Computed values

Within Boltzmann equation in r²SCAN+U, GeNiO6Y2 (space group P21/c) (temperature: 300) (remark: without scattering by spins) is found to have a mean lattice thermal conductivity in r2SCAN+U at 300 K of 7.22 W/(m K), a lattice thermal conductivity in its worst direction at 300 K by the Boltzmann equation in r2SCAN+U of 6.92 W/(m K) and a ratio of the best direction's lattice thermal conductivity to the worst's at 300 K by the Boltzmann equation in r2SCAN+U of 1.09.
Within Boltzmann equation in r²SCAN+U, Co2Mn5O8 (space group P21) (temperature: 300) (remark: without scattering by spins) is found to have a mean lattice thermal conductivity in r2SCAN+U at 300 K of 2.50 W/(m K), a lattice thermal conductivity in its worst direction at 300 K by the Boltzmann equation in r2SCAN+U of 1.80 W/(m K) and a ratio of the best direction's lattice thermal conductivity to the worst's at 300 K by the Boltzmann equation in r2SCAN+U of 1.68.